Calculated properties

Compound & Theory & Log10 of the SRH lifetime [s] \\
\hline
Hg incorporated in a layer of Ga$_{21}$In$_{15}$N$_{36}$ 800 nm thick with a dopant density of 4e17 per cm³ & HSE06 multiphonon and radiative capture in SRH statistics & -6.02 \\